Computed values

- CaCu$_3$O$_4$ in Pm-3n, no. 223, (111) slab, outermost layer Ca, subsurface Cu$_3$O$_4$, from the bulk band edges: r²SCAN surface IP 3.46 eV
- LiRbSe in P4/nmm, no. 129, (100) slab, 20.5 Å film: vdW-DF-C09 surface IP 3.79 eV
- CoGeTe in Pbca, no. 61, (001) slab, 16.5 Å film: r²SCAN surface IP 5.06 eV
- CrKNa$_2$O$_4$ in I-42m, no. 121, (100) slab, 11.5 Å film: r²SCAN surface IP 3.95 eV
- Ba6Y2W3O18 in R-3m, (0001) surface, ending in Ba over 3 O, from the bulk band edges: HSE06 surface IP 5.75 eV
- MgNi$_2$O$_4$ in I4$_1$/a, no. 88, (001) slab, outermost layer 2 O, subsurface 2 Ni, from the bulk band edges: r²SCAN surface IP 5.99 eV
- S$_2$Sn, two-dimensional crystal: rev-vdW-DF2 IP 6.93 eV
- HgZnS2, (11-20) film, about 8 Å thick (on the ordered crystal's own axes): HSE06 IP 6.48 eV